First-principles data

Fe$_5$Mn$_2$ [P$\bar{1}$, triclinic] | r2SCAN | cell volume (Z = 2): 173.3 Å³
SiC [P-6m2] | PBEsol | cell volume (2 atoms): 17.86 Å³ | volume per atom: 8.931 Å³